DFT results

O3-CoNaO2 in R-3m, #166 (+1% biaxial strain in the (0001) plane, other dimensions held) was studied in DFT (PBEsol) (remark: doubtful), where its hole mass (harmonic mean over directions) equals 5.272 m_e.

Y2Sc3GaN6 in Cm was studied in DFT (PBEsol), where its hole mass (harmonic mean over directions) equals 0.496 m_e.

rhombohedral AlInN2 in R3m, #160 was studied in r2SCAN+D4, where its hole mass (harmonic mean over directions) equals 0.425 m_e.

Within LAK, zinc-blende CdTe in F-43m (at 1.5 GPa) is found to have a hole mass (harmonic mean over directions) of 0.222 m_e. In experiments on CdTe (zincblende, F-43m) at ambient pressure, the hole mass is 0.66 m_e (77 K).

Within DFT-LDA, Li4IBr3 in Pm-3m (remark: doubtful) is found to have a hole mass (harmonic mean over directions) of 0.625 m_e.

orthorhombic ZrSiO4 in P21212, #18 was studied in DFT (PBE), where its hole mass (harmonic mean over directions) equals 1.595 m_e.

Within DFT (PBEsol), rock salt NaF in Fm-3m, #225 (-3% uniaxial strain along [110], other dimensions held) is found to have a hole mass (harmonic mean over directions) of 2.255 m_e, an energy relative to the unstrained cell of 3.701 meV/atom and a uniaxial stress, positive in tension of -3.015 GPa.

Within WC, inverse perovskite AuK3O (remark: doubtful) is found to have a hole mass (harmonic mean over directions) of 2.044 m_e.

trigonal Zn2CdMgS4 in P3m1, #156 (1 + 1 superlattice) was studied in mBJ, where its hole mass (harmonic mean over directions) equals 0.779 m_e.

Within revPBE, calcite-type ScBO3 (+3.6% shear strain between [0001] and [1-100]) (remark: doubtful) is found to have a hole mass (harmonic mean over directions) of 1.826 m_e.

Within DFT (PBE), rhombohedral AlInO3 in R3m, #160 (-1.2% biaxial strain in the (0001) plane) (remark: doubtful) is found to have a hole mass (harmonic mean over directions) of 1.518 m_e.

nitratine (NaNO3) (at 5 GPa) was studied in DFT-LDA (remark: doubtful), where its hole mass (harmonic mean over directions) equals 5.710 m_e.

orthorhombic MgCO3 in Pnma, #62 was studied in DFT (PBE) (remark: doubtful), where its hole mass (harmonic mean over directions) equals 4.737 m_e.

rhombohedral B2AsSb in R3m, #160 (at 4 GPa) was studied in DFT-LDA, where its hole mass (harmonic mean over directions) equals 0.230 m_e.

half-Heusler PtHfGe in F-43m, #216 was studied in DFT (PBEsol), where its hole mass (harmonic mean over directions) equals 0.317 m_e, its shear modulus (Hill average) equals 65.72 GPa, its Young's modulus (Hill average) equals 174.0 GPa, its elastic constant C11 equals 227.2 GPa, its elastic constant C12 equals 132.9 GPa and its elastic constant C44 equals 82.06 GPa.

Within DFT (PBE), CsNaF2 in P4/mmm (remark: doubtful) is found to have a hole mass (harmonic mean over directions) of 1.512 m_e.